Gd0.625Y0.375NbO4 (space group #15), random-alloy phase; DFT-r2SCAN; ΔH_mix/[x(1 − x)]: 0.017 eV per shared site; density: 6.36 g/cc; relative volume of mixing ΔV_mix/V_Vegard: 0.0 %